Computed values

r²SCAN gives NiCu5Ga2 (P4/mmm) a N(EF) of 0.37 per eV per atom.
r²SCAN gives rhombohedral Ta3Nb3Sn2 intermetallic (R32) an elastic shear modulus of 23.8 GPa, a Young's modulus of 68.5 GPa, a Poisson's ratio ν of 0.44, a D_calc of 11.8 g/cm³, a bulk modulus of 181 GPa and a universal anisotropy index A^U of 3.8.
r2SCAN+rVV10 predicts that monoclinic C18H10Br2Cl4N2 (P21/c) has a calculated smallest direct gap of 2.83 eV.
r²SCAN predicts that CaMnPa2O8 (Cmmm) has a shortest Mn–O bond length of 1.93 Å, a shortest Pa–O bond length of 2.11 Å and a shortest Ca–O bond length of 2.19 Å.